Simulation summary

19H-SiC [P3m1] by r2SCAN => cell volume V 392.3 Å³, number of formula units Z 19
SrPd2SnP [I4mm] by SevenNet-l3i5 (machine-learned potential) => cell volume V (10 atoms) 210.8 Å³
PdS₂O₇ [P4̄n2] by vdW-DF-cx => cell volume V 620.8 Å³, number of atoms in the cell 40
Al₂WV₆ [P3̄1m] by r2SCAN => cell volume V 126.7 Å³, number of atoms in the cell 9
Cd₄Pb₄S₇Se [P3m1] by MACE-MPA-0 (machine-learned potential) => cell volume V (16 atoms) 502.4 Å³
H₄NiO₂BrCl [Cm] by PBE => cell volume V (Z = 2) 247.3 Å³
CoZr3Ni2Si3 [P3m1] by SevenNet-0 (machine-learned potential) (remark: doubtful: it relaxed to a cell whose proportions differ from the given one's by over 8%) => cell volume V (9 atoms) 151.0 Å³
NdClF₂ [R3̄m] by rev-vdW-DF2 => cell volume V (hexagonal axes) 429.8 Å³, number of atoms in the cell 24
MgLa₂Ge₂ [P4/mbm] by r2SCAN+rVV10 => cell volume V 258.5 Å³, number of formula units Z 2
Pb₂Cs₂Cl₃Br₃ [P4̄m2] by PET-OMAD-S (machine-learned potential) => cell volume V 380.6 Å³, number of atoms in the cell 10
GdB₃O₆ [C2/c] by PBEsol => cell volume V 388.4 Å³, number of atoms in the cell 40
Cs2Ni5Mn2Al2O14 [P-1] by r2SCAN+U+rVV10 => cell volume V 323.8 Å³, number of atoms in the cell 25